Calculated properties

r²SCAN run on Cu2NiS3 [Imm2] finished: avg. Bader vol. (Cu) = 12.6 Å3, avg. Bader vol. (Ni) = 11.9 Å3, avg. Bader vol. (S) = 21.5 Å3